First-principles data

La2Lu2Ge2O (I4/mmm) was studied in r2SCAN, where its density of electronic states g(E) within roughly 0.2 eV on either side of the Fermi level equals 0.944 states/eV per atom, its G_VRH equals 47.17 GPa, its VRH-averaged elastic modulus E equals 118.7 GPa, its stiffness matrix element C11 equals 168.7 GPa, its stiffness matrix element C12 equals 57.91 GPa and its stiffness matrix element C13 equals 36.67 GPa.
intermetallic PuIn3 (Pm-3m, no. 221) was studied in HSE12s (remark: not the ground state; doubtful), where its density of electronic states g(E) within roughly 0.2 eV on either side of the Fermi level equals 1.542 states/eV per atom, its electron spin polarization in an energy window around E_F equals 66.99 % and its largest on-site spin moment equals 5.108 μ_B.
VRu2MoN4 (vanadium ruthenium molybdenum nitride) (P3m1, no. 156) was studied in TASK, where its density of electronic states g(E) within roughly 0.2 eV on either side of the Fermi level equals 0.602 states/eV per atom.
Within LAK, intermetallic Nb2MoAu2 (I4/mmm, no. 139) is found to have a density of electronic states g(E) within roughly 0.2 eV on either side of the Fermi level of 0.541 states/eV per atom.
Within OFR2, intermetallic HfZr2Ru3 (P4/mmm, no. 123) (-3% uniaxial strain along [001]) is found to have a density of electronic states g(E) within roughly 0.2 eV on either side of the Fermi level of 0.292 states/eV per atom, a total energy per atom referenced to zero strain of 16.66 meV atom⁻¹ and a uniaxial tensile stress (negative in compression) of -10.40 GPa.
Within r2SCAN, intermetallic MgSc3Pd2 (P4/mmm, no. 123) is found to have a density of electronic states g(E) within roughly 0.2 eV on either side of the Fermi level of 0.713 states/eV per atom.
La2SbTe (R-3m, no. 166) was studied in SG4, where its density of electronic states g(E) within roughly 0.2 eV on either side of the Fermi level equals 0.445 states/eV per atom, its mean Fermi speed equals 6.077 10⁵ m/s, its direction-averaged Drude plasma frequency equals 4.013 eV, its ω_p (basal plane) equals 3.961 eV, its c-axis unscreened plasma energy equals 4.116 eV and its (ρλ)_avg over directions equals 20.90 10⁻¹⁶ Ω m².
Zr3TaC2N2 (P-6m2, no. 187) (on the lattice of TaNb3C2N2) was studied in r2SCAN, where its density of electronic states g(E) within roughly 0.2 eV on either side of the Fermi level equals 0.341 states/eV per atom.
Within r2SCAN, Hf2Co3NiSi4 (hafnium cobalt nickel silicide) (P-4m2, no. 115) is found to have a density of electronic states g(E) within roughly 0.2 eV on either side of the Fermi level of 0.406 states/eV per atom, an electron spin polarization in an energy window around E_F of 6.78 % and a largest on-site spin moment of 0.944 μ_B.
Within r2SCAN, intermetallic LaCuIn2 (Cmcm, no. 63) is found to have a density of electronic states g(E) within roughly 0.2 eV on either side of the Fermi level of 0.399 states/eV per atom.
Within TPSS, TaW2S6 (tantalum tungsten sulfide) (Cm, no. 8) is found to have a density of electronic states g(E) within roughly 0.2 eV on either side of the Fermi level of 0.302 states/eV per atom.
Within PBEsol, intermetallic RhPd (R-3m, no. 166) is found to have a density of electronic states g(E) within roughly 0.2 eV on either side of the Fermi level of 1.719 states/eV per atom, a mean Fermi speed of 3.770 10⁵ m/s, a direction-averaged Drude plasma frequency of 7.725 eV, an ω_p (basal plane) of 7.646 eV, a c-axis unscreened plasma energy of 7.881 eV and a (ρλ)_avg over directions of 3.983 10⁻¹⁶ Ω m².
A film, in (010) orientation, of intermetallic CrRh2 (about 14 Å thick ({10-10} on the underlying hexagonal axes)) was studied in LDA, where its density of electronic states g(E) within roughly 0.2 eV on either side of the Fermi level equals 1.338 states/eV per atom.
Within LDA, the (110) surface of ordered CoGa0.75Al0.25 (P4/mmm, no. 123) (8.0 Å film) is found to have a density of electronic states g(E) within roughly 0.2 eV on either side of the Fermi level of 0.794 states/eV per atom.
Within MS-PBEl, MoSiO2 (P3m1, no. 156) is found to have a density of electronic states g(E) within roughly 0.2 eV on either side of the Fermi level of 0.304 states/eV per atom and a mean Fermi speed of 5.769 10⁵ m/s.
Y2CoPtB (yttrium cobalt platinum boride) (P4/mmm, no. 123) (-1.5% biaxial strain in the (110) plane) was studied in PBEsol, where its density of electronic states g(E) within roughly 0.2 eV on either side of the Fermi level equals 0.599 states/eV per atom, its total energy per atom referenced to zero strain equals 5.312 meV atom⁻¹ and its half-trace of the in-plane stress tensor (compression negative) equals -3.327 GPa.
Al3BiTe2 (I4/mmm) was studied in AM05, where its density of electronic states g(E) within roughly 0.2 eV on either side of the Fermi level equals 0.319 states/eV per atom.
Within TM, B19 VPt (Pmma) (+2.4% uniaxial strain along [100]) (remark: doubtful: the average over energy may be far from the value at the Fermi level itself, and can even change the other way) is found to have a density of electronic states g(E) within roughly 0.2 eV on either side of the Fermi level of 1.012 states/eV per atom.
Within LDA, TaNb3C2As2 (P3m1) (on the lattice of TaNb3C2P2) is found to have a density of electronic states g(E) within roughly 0.2 eV on either side of the Fermi level of 0.308 states/eV per atom.
A film, in (001) orientation, of intermetallic ScNiAl2 (about 13 Å thick, with Zn for the outermost Al) was studied in HISS (remark: doubtful: the average over energy may be far from the value at the Fermi level itself, and can even change the other way), where its density of electronic states g(E) within roughly 0.2 eV on either side of the Fermi level equals 0.426 states/eV per atom.
Pd2Au (C2/c) was studied in MS1, where its density of electronic states g(E) within roughly 0.2 eV on either side of the Fermi level equals 1.649 states/eV per atom.
Within HISS, a film, in (100) orientation, of intermetallic Mg2Ru2Sn (about 10 Å thick (on the ordered crystal's own axes), with Cd for the outermost Mg) (remark: doubtful: the cells may be in different spin or electronic states, so their differences needn't come from the stated change) is found to have a density of electronic states g(E) within roughly 0.2 eV on either side of the Fermi level of 0.261 states/eV per atom.
The (001) surface of intermetallic Sr8Ag (I4/mmm, no. 139) (4.4 Å film) was studied in r2SCAN (remark: doubtful), where its density of electronic states g(E) within roughly 0.2 eV on either side of the Fermi level equals 1.140 states/eV per atom.
Within PBEsol, the (010) surface of intermetallic LaPd8In2 (P-1, no. 2) (18.5 Å film) is found to have a density of electronic states g(E) within roughly 0.2 eV on either side of the Fermi level of 0.420 states/eV per atom.
Within SOGGA, Hf2TiTe6 (hafnium titanium telluride) (C2/m, no. 12) (+1% biaxial strain in the (100) plane) is found to have a density of electronic states g(E) within roughly 0.2 eV on either side of the Fermi level of 0.351 states/eV per atom.
Within optB86b-vdW, RhCu2Al3 (P-3m1) is found to have a density of electronic states g(E) within roughly 0.2 eV on either side of the Fermi level of 0.234 states/eV per atom.
Within HSE06, the (110) surface of GaInAsSb (P4mm, no. 99) (10.8 Å film) is found to have a density of electronic states g(E) within roughly 0.2 eV on either side of the Fermi level of 0.195 states/eV per atom.
Within PBEsol+SOC, intermetallic ScPt2Zn (P4/mmm, no. 123) is found to have a density of electronic states g(E) within roughly 0.2 eV on either side of the Fermi level of 0.253 states/eV per atom and a mean Fermi speed of 7.398 10⁵ m/s.
Within r²SCAN+D3(BJ)-ATM+SOC, the (100) surface of Ti4TaN4 (titanium tantalum nitride) (I4/m, no. 87) (6.6 Å film) is found to have a density of electronic states g(E) within roughly 0.2 eV on either side of the Fermi level of 0.482 states/eV per atom.
HfTa2N (P4/nmm) (at 6 GPa) was studied in HSE06, where its density of electronic states g(E) within roughly 0.2 eV on either side of the Fermi level equals 0.451 states/eV per atom.
V2CSb (P63/mmc, no. 194) was studied in AM05, where its density of electronic states g(E) within roughly 0.2 eV on either side of the Fermi level equals 1.016 states/eV per atom.
B2 MgLa (Pm-3m) was studied in LDA, where its density of electronic states g(E) within roughly 0.2 eV on either side of the Fermi level equals 0.944 states/eV per atom, its mean Fermi speed equals 3.986 10⁵ m/s, its G_VRH equals 21.30 GPa, its VRH-averaged elastic modulus E equals 54.19 GPa, its stiffness matrix element C11 equals 50.03 GPa and its stiffness matrix element C12 equals 34.35 GPa.